Computed values

GeSi₃Ti₂ [#20]
functional: r²SCAN
depth of absorption at 30.4 nm by TDDFT: 22.8 nm
depth of absorption at 58.4 nm by TDDFT: 60.6 nm
reflectance at 30.4 nm by TDDFT: 0.31 %
reflectance at 58.4 nm by TDDFT: 11.9 %